Simulation summary

Crystal  Space group  Case  Theory  Remark  Result
aluminum vanadium oxide AlVO<sub>4</sub>  C2/m, #12  vanadium self-interstitial  r2SCAN with HSE06 band edges  further charges may be stable  transition level above valence band (+3/+2) 2.27 eV; transition level below conduction band (+3/+2) 1.60 eV
copper magnesium indium sulfide CuMg<sub>2</sub>InS<sub>4</sub>  I-42m, #121  indium vacancy defect  HSE  further charges may be stable  transition level above valence band (+2/+1) 0.21 eV; transition level below conduction band (+2/+1) 2.19 eV; transition level above valence band (+1/-1) 0.76 eV; transition level below conduction band (+1/-1) 1.64 eV; transition level above valence band (-1/-2) 1.44 eV; transition level below conduction band (-1/-2) 0.97 eV
ordered Ge<sub>0.125</sub>Si<sub>0.875</sub>  P-43m, #215  hydrogen interstitial  r2SCAN with HSE06 band edges  -  transition level above valence band (+1/-1) 0.67 eV; transition level below conduction band (+1/-1) 0.29 eV
La2SiO5  P21/c  Mg on La's site, site 4e at 0.01 0.12 0.23  r2SCAN with HSE06 band edges  further charges may be stable  transition level above valence band (+2/+1) 0.99 eV; transition level below conduction band (+2/+1) 5.24 eV; transition level above valence band (+1/-1) 1.40 eV; transition level below conduction band (+1/-1) 4.84 eV
Sr<sub>4</sub>SbAsO  I4mm, #107  arsenic vacancy defect  HSE  -  transition level above valence band (+3/+2) 0.13 eV; transition level below conduction band (+3/+2) 1.61 eV; transition level above valence band (+2/+1) 0.89 eV; transition level below conduction band (+2/+1) 0.85 eV; transition level above valence band (+1/0) 1.73 eV; transition level below conduction band (+1/0) 0.01 eV
CaGaO(BO3)  Ccc2  O vacancy, site 8d at 0.15 0.37 0.73  DD-RSH-CAM  further charges may be stable  transition level above valence band (+2/0) 5.28 eV; transition level below conduction band (+2/0) 3.07 eV
zinc-blende AlN  -  carbon-for-nitrogen substitution  HSE  -  transition level above valence band (+1/0) 0.89 eV; transition level below conduction band (+1/0) 3.67 eV; transition level above valence band (0/-1) 1.87 eV; transition level below conduction band (0/-1) 2.69 eV
Ba5Se4S  Immm  interstitial Se  HSE  -  transition level above valence band (+2/0) 0.42 eV; transition level below conduction band (+2/0) 2.42 eV
NaZnP  P4/nmm  Na on Zn's site  r2SCAN with HSE06 band edges  -  transition level above valence band (0/-1) 0.04 eV; transition level below conduction band (0/-1) 1.73 eV
MgGeTeO6  P-31c  F on O's site  r2SCAN with HSE06 band edges  -  transition level above valence band (+1/0) 3.73 eV; transition level below conduction band (+1/0) 1.00 eV; transition level above valence band (0/-1) 3.88 eV; transition level below conduction band (0/-1) 0.85 eV
beta-Si3N4  P63/m  Al on Si's site next to C on N's site  PBE0  -  transition level above valence band (+1/0) 0.60 eV; transition level above valence band (0/-1) 2.32 eV; transition level above valence band (-1/-2) 3.37 eV
Cu2ZnSiTe2S2  C2  S vacancy  r2SCAN with HSE06 band edges  -  transition level above valence band (0/-1) 1.10 eV; transition level below conduction band (0/-1) 0.68 eV; transition level above valence band (-1/-2) 1.50 eV; transition level below conduction band (-1/-2) 0.28 eV
amorphous TiO2  -  interstitial Ag, mean over sites  r²SCAN  the same calculation in HSE06 failed its lab check; a learned potential made the glass  transition level above valence band (+2/+1) 0.64 eV; transition level above valence band (+1/0) 2.87 eV; transition level above valence band (0/-1) 2.95 eV; transition level above valence band (+1/-1) 2.91 eV
Cu2ZnSnS4  I-4  Cu vacancy, site 2c at 0 0.5 0.25  HSE  -  transition level above valence band (0/-1) 0.06 eV; transition level below conduction band (0/-1) 1.25 eV
ordered Mg<sub>0.75</sub>Cd<sub>0.25</sub>Te  P-4m2, #115  tellurium on the cadmium site  HSE  further charges may be stable  transition level above valence band (+2/+1) 0.38 eV; transition level below conduction band (+2/+1) 2.40 eV; transition level above valence band (+1/0) 0.74 eV; transition level below conduction band (+1/0) 2.03 eV; transition level above valence band (0/-2) 1.74 eV; transition level below conduction band (0/-2) 1.03 eV
InGaZnO4  P2/m  Al on Ga's site next to a vacancy of In, an ordered alloy  PBE0  the host may rearrange around Al_Ga–v_In(0); Al_Ga–v_In(-2) can rearrange into a lower defect; Al_Ga–v_In can rearrange into a lower defect  transition level above valence band (0/-2) 1.77 eV
hafnium sulfide HfS<sub>3</sub>  Cmcm, #63  hydrogen interstitial  r2SCAN+rVV10 with HSE06 band edges  further charges may be stable  transition level above valence band (+1/-1) 0.89 eV; transition level below conduction band (+1/-1) 0.90 eV
magnesium tantalum nitride Mg<sub>2</sub>TaN<sub>3</sub>  C2/m, #12  lithium-for-magnesium substitution, 2d site at (0, 0.5, 0.5)  r2SCAN with HSE06 band edges  -  transition level above valence band (0/-1) 0.00 eV; transition level below conduction band (0/-1) 2.13 eV
CdGaPS  R3m, #160  gallium on the cadmium site  r2SCAN with HSE06 band edges  -  transition level above valence band (+1/0) 2.11 eV; transition level below conduction band (+1/0) 0.02 eV
ordered ZnSe<sub>0.25</sub>S<sub>0.75</sub>  R3m, #160  nickel-for-zinc substitution, site 3a: 0 0 0  r2SCAN with HSE06 band edges  -  transition level above valence band (+1/0) 0.20 eV; transition level below conduction band (+1/0) 2.52 eV; transition level above valence band (0/-1) 2.00 eV; transition level below conduction band (0/-1) 0.72 eV
ZnGa<sub>2</sub>SiAs<sub>4</sub>  I-42m, #121  gallium on the zinc site  HSE  -  transition level above valence band (+1/0) 1.68 eV; transition level below conduction band (+1/0) 0.00 eV
Ca<sub>3</sub>Ge<sub>2</sub>As<sub>4</sub>  P2<sub>1</sub>/c, #14  arsenic vacancy defect, reduced coordinates (0.0, 0.56, 0.75), position 4e  DD-RSH-CAM  further charges may be stable  transition level above valence band (+1/0) 1.23 eV; transition level below conduction band (+1/0) 0.04 eV
yttrium scandium oxide YScO<sub>3</sub>  Pnma, #62  oxygen vacancy defect, on the 8d position, fractional coordinates 0.19, 0.57, 0.69  HSE  further charges may be stable  transition level above valence band (-1/-2) 5.80 eV; transition level below conduction band (-1/-2) 0.53 eV
chalcopyrite CuInSe<sub>2</sub>  -  fluorine-for-selenium substitution  r2SCAN with HSE06 band edges  further charges may be stable  transition level above valence band (+1/0) 0.75 eV; transition level below conduction band (+1/0) 0.01 eV
Ba2MgBi2  Cmc21  Te on Bi's site, site 4a at 0 0.44 0.79  HSE  further charges may be stable  transition level above valence band (+1/0) 0.95 eV; transition level below conduction band (+1/0) 0.00 eV
Sr<sub>2</sub>O(CN<sub>2</sub>)  R-3m, #166  oxygen on the nitrogen site  r2SCAN with HSE06 band edges  -  transition level above valence band (+1/-1) 3.00 eV; transition level below conduction band (+1/-1) 1.91 eV; transition level above valence band (-1/-2) 4.76 eV; transition level below conduction band (-1/-2) 0.15 eV
SrLaAsSe  R3m  F on Se's site  r2SCAN+rVV10 with HSE06 band edges  -  transition level above valence band (+1/0) 1.35 eV; transition level below conduction band (+1/0) 0.02 eV
β-RbSmMo<sub>2</sub>O<sub>8</sub>  -  niobium-for-molybdenum substitution  r2SCAN with HSE06 band edges  further charges may be stable; 4f levels left out  transition level above valence band (+1/-1) 1.47 eV; transition level below conduction band (+1/-1) 3.64 eV
wurtzite ZnO  P63mc  S on O's site next to a vacancy of O  r²SCAN  -  transition level above valence band (+2/0) 0.69 eV
strontium niobium nitride Sr<sub>2</sub>NbN<sub>3</sub>  C2/c, #15  strontium vacancy defect, 8f site at (0.24, 0.2, 0.86)  HSE  further charges may be stable  transition level above valence band (0/-2) 1.17 eV; transition level below conduction band (0/-2) 2.19 eV
barium aluminum oxide Ba<sub>3</sub>Al<sub>4</sub>O<sub>9</sub>  P-1, #2  chromium-for-aluminum substitution, 2i Wyckoff site with reduced coordinates (0.26, 0.72, 0.43)  r2SCAN with HSE06 band edges  -  transition level above valence band (+2/+1) 1.23 eV; transition level below conduction band (+2/+1) 4.19 eV; transition level above valence band (+1/0) 3.62 eV; transition level below conduction band (+1/0) 1.79 eV
rutile GeO2  P42/mnm  As on Ge's site next to interstitial H  PBE0  -  transition level above valence band (+2/0) 3.38 eV